r2SCAN+U run on VSiF6 in R-3 finished: mean phonon frequency ⟨ω⟩ for V atoms = 258 cm⁻¹, mean phonon frequency ⟨ω⟩ for Si atoms = 568 cm⁻¹, mean phonon frequency ⟨ω⟩ for F atoms = 370 cm⁻¹
DFT (r2SCAN) run on γ-NaAlO2 finished: mean phonon frequency ⟨ω⟩ for Na atoms = 200 cm⁻¹, mean phonon frequency ⟨ω⟩ for Al atoms = 488 cm⁻¹, mean phonon frequency ⟨ω⟩ for O atoms = 470 cm⁻¹
r2SCAN+rVV10 run on AgInSeS in I2_12_12_1, no. 24 finished: mean phonon frequency ⟨ω⟩ for Ag atoms = 69 cm⁻¹, mean phonon frequency ⟨ω⟩ for In atoms = 123 cm⁻¹, mean phonon frequency ⟨ω⟩ for Se atoms = 149 cm⁻¹, mean phonon frequency ⟨ω⟩ for S atoms = 249 cm⁻¹